1. orthorhombic Cs3AuI2 [Immm, no. 71]: GGA-PBEsol unit cell volume 628.0 Å³, number of atoms in the cell 12
2. MnNi3S4 [P-43m]: r²SCAN unit cell volume (8 atoms) 133.1 Å³, volume per atom 16.64 Å³